Computed values

r²SCAN+rVV10 predicts that NH4V3O8 (P21/m) has a conduction-band effective mass along b of 1.9 m₀ and a m_e* along a of 2.3 m₀.
PBEsol+DMFT gives La3MnSb5 (P63/mcm) a long-time d-shell moment in the paramagnet (maximum over sites) of 3.280 Bohr magnetons and an instantaneous d-shell moment (maximum over sites) of 3.475 Bohr magnetons.
r²SCAN gives Y3BiO3 (C2/m, monoclinic) a bulk modulus B of 103 GPa.
vdW-DF-cx predicts that CaAu2InS4 (I-42m, tetragonal) has a volume of 21.6 Å^3/atom.
HSE06 predicts that Ca6ZrO8 (Fm-3m, cubic) has a lattice thermal conductivity along the most conductive direction at 300 K from the Boltzmann transport equation with HSE06 of 6.89 W/m·K.
HSE06 predicts that GdGePO (R-3m, rhombohedral) has a calculated energy band gap of 0.70 eV.
r²SCAN+SOC predicts that La5InS8 (I-4, tetragonal) has a SOC-induced valence-band spin splitting of 0.00 meV, a valence-band spin-splitting coefficient α of 0.06 eV Å and a spin splitting of the conduction band of 0.00 meV.
PBEsol gives AgSn5(010) (Cmmm, orthorhombic) (22.0 Å film) (remark: doubtful) a density of states N(E) averaged over approximately E_F ± 0.2 eV of 0.516 states/eV per atom.
HSE06+SOC gives the Hg0.125Mg0.875Se/InAs heterojunction grown on CdS0.25Se0.75(110) a VBO (Hg0.125Mg0.875Se − InAs) of -1.398 eV, a calculated band gap E_g of Hg0.125Mg0.875Se of 2.509 eV and a calculated band gap E_g of InAs of 0.322 eV.
PET-OMAD-S (machine-learned potential) gives L12 PtPd3 a ΔH_f of -0.03 eV atom⁻¹.
r²SCAN gives GdNbO4 (P2/c) an average phonon frequency of the Gd atoms of 137 cm^-1, an average phonon frequency of the Nb atoms of 263 cm^-1 and an average phonon frequency of the O atoms of 436 cm^-1.
r²SCAN gives CdIn3GeN5 (P2221, orthorhombic) a volume of 14.6 Å^3/atom.